Computed values

[PBEsol] Ru₃Ba₂O₈ (space group #12), -1.2% biaxial strain parallel to (001): D(E) averaged from about 0.4 eV below to about 0.4 eV above E_F = 0.646 states/eV per atom, strain-induced change in total energy = 1.419 meV/atom, average in-plane normal stress (+ tensile, − compressive) = -1.187 GPa